| Formula | Symmetry | System | Theory | Remark | Maximum local spin moment [μB] |
|---|---|---|---|---|---|
| KDP-type H6AsNO4 | - | W atom occupying an As lattice site, 1-in-4 replacement | revM11 | doubtful: the cell's symmetry or starting geometry may have kept it from a lower structure | 0.179 |
| rhombohedral caesium hexafluoroosmate(V) | No. 166 | - | HSE12s | - | 1.772 |
| rhombohedral BaOsF6 | No. 166 | - | SCAN+rVV10 | - | 1.616 |
| monoclinic GdInCl6 | No. 15 | - | Hartree-Fock | - | 6.923 |
| (11-20)-oriented trigonal CrTiHfN3 surface | No. 156 | slab thickness = 9.2 Å | HSE06 | not the ground state | 2.617 |
| tetragonal americium(III) oxychloride | No. 129 | - | HSEsol | - | 5.374 |
| CrAlH6 | R-3 | - | r²SCAN | - | 2.358 |
| monoclinic CsCrSb2S7 | No. 5 | parallel spin alignment | PBEsol+U | - | 2.878 |
| trigonal CuMoF6 | No. 147 | - | r²SCAN | doubtful | 2.455 |
| monoclinic NaCrTiS4 | No. 8 | at 2.5 GPa | optB86b-vdW | - | 2.610 |
| monoclinic Sr2RuCoO6 | No. 12 | neutral Ru vacancy, 40-atom supercell | PBEsol | doubtful: two programs disagree under PBEsol | 1.580 |
| monoclinic Gd2Mn2O7 | No. 12 | -3.6% uniaxial strain parallel to [100] | HSE06 | - | 6.864 |